DFT results

tetragonal Nb$_5$Te$_4$ (100)/cubic ZrO$_2$ (110) | r²SCAN+rVV10 with HSE06 band edges (remark: this method failed a lab check: a barrier's change between two metals on one substrate) | n-type Schottky barrier height: 0.47 eV | p-type Schottky barrier height: 4.53 eV
orthorhombic TiSi (210)/orthorhombic Ca$_2$Sn (100) | r²SCAN+rVV10 with HSE06 band edges (remark: this method failed a lab check: a barrier's change between two metals on one substrate) | n-type Schottky barrier height: 0.43 eV | p-type Schottky barrier height: -0.05 eV
Fd-3m LaRh2(100) on P63mc MgTe(11-20) | r²SCAN+rVV10 with HSE06 band edges (remark: this method failed a lab check: a barrier's change between two metals on one substrate) | n-type Schottky barrier height: 1.50 eV | p-type Schottky barrier height: 1.61 eV
YGa/AlGaAs$_2$ (110) metal-semiconductor junction | r²SCAN with HSE06 band edges (remark: this method failed its lab check) | n-type Schottky barrier height: 0.42 eV | p-type Schottky barrier height: 1.32 eV